At the HSE level, BaCaBiSbO6 (R3, no. 146) shows a theoretical energy gap of 3.3 eV.
According to HSEsol, the (101) surface of AgCu9 (P4/mmm, no. 123) (5.1 Å film) (remark: doubtful: the k-mesh, or the interpolation on it, may be too coarse) has a near-Fermi-level density of states (DOS, window half-width ≈ 0.2 eV) of 0.283 states/eV per atom.
At the r2SCAN+rVV10 level, CuSe2(010) (Pnnm) on a BaF2(110) (Fm-3m) substrate, fit 2 shows a shortest interfacial contact distance of 3.11 Å and a dipole potential step across the interface of 0.288 eV.
At the HSE level, La on Sc's site in orthorhombic LaScO3 (Pnma) shows a double donor level (+2/+1) above Ev of 0.15 eV, a double donor level (+2/+1) below Ec of 5.70 eV, a donor level (+1/0) above Ev of 0.44 eV and a donor level (+1/0) below Ec of 5.41 eV.
At the PET-OMat-S (machine-learned potential) level, Ag5Zn2 (P-1, no. 2) shows a formation energy per atom of 0.0 eV/atom.
According to r²SCAN, MgPtAg (C2/m, no. 12) has a R at λ = 450 nm of 55 %, a R at λ = 550 nm of 65 %, a R at λ = 633 nm of 67 % and a R at λ = 650 nm of 67 %.
At the r²SCAN level, Zr3TaN2 (Cmcm) shows an interband imaginary permittivity ε″ at 3 eV of 14 and an interband imaginary permittivity ε″ at 5 eV of 7.2.
At the r2SCAN+rVV10 level, Sr2ZnAs2 (Ibam, no. 72) (at 300 K) shows a κph of 2.2 W/mK, a lattice thermal conductivity κ_pure of isotopically pure material of 2.2 W/mK, a lattice thermal conductivity κL for 100 nm grains of 1.6 W/mK, a lattice thermal diffusivity of 1.5 mm²/s, a volumetric heat capacity at constant volume of 1.51 MJ/(m³ K) and a heat-capacity-weighted phonon–phonon linewidth in per cent of frequency of 1.9.
At the HSE level, TlBa2LaSe4 (P2/m, no. 10) shows a theoretical energy gap of 1.2 eV.
According to r2SCAN + SOC, p-type conduction in Au2B2SeS3 (C2, no. 5) has a thermopower at 600 K for a doping level of 1e+18 cm⁻³ of 576 uV/K, a thermopower at 600 K for a doping level of 1e+19 cm⁻³ of 381 uV/K, a thermopower at 600 K for a doping level of 1e+20 cm⁻³ of 211 uV/K and a thermopower at 600 K for a doping level of 1e+21 cm⁻³ of 114 uV/K.
At the r2SCAN+rVV10 level, La2CoN (Immm, no. 71) shows a theoretical energy gap of 0.0 eV.
According to HSE, fluorine incorporated on the oxygen sublattice in ZnGaON (Pca2_1, no. 29) has a donor level (+1/0) above Ev of 2.65 eV and a donor level (+1/0) below Ec of 0.03 eV.
At the r2SCAN+rVV10 with HSE06 band edges level, a cadmium-on-zinc antisite in Cd2ZnTe2Se (Cmc2_1, no. 36) (in the growth that favours it most) shows an E_form at the VBM (q = 0) of -0.05 eV.
According to r2SCAN with HSE06 band edges, cobalt incorporated on the tin sublattice in BaSn2O3 (C2/c, no. 15) (remark: further charges may be stable) has an acceptor level (0/−1) above Ev of 1.43 eV and an acceptor level (0/−1) below Ec of 0.29 eV.
At the HSE12+SOC level, LuMo5 (P4/mmm, no. 123) (+1% uniaxial strain along [100]) shows a V/N of 17 Å^3/atom.
According to r²SCAN, La2PdCu3 (Fmmm, no. 69) has an elastic modulus c44 of 9.2 GPa, an elastic modulus c55 of 17.8 GPa and an elastic modulus c66 of 17.9 GPa.